r2SCAN meta-GGA run on Ba2RhIn2 (C2/m) finished: intraband plasma frequency = 2.69 eV, RMS Fermi velocity = 3.79 ×10⁵ m/s, ρ_0λ product = 27.7 ×10⁻¹⁶ Ω m², minimum plasma frequency = 1.98 eV, highest plasma frequency ω_p in any direction = 3.49 eV, ρλ along the most favorable axis = 16.4 ×10⁻¹⁶ Ω m²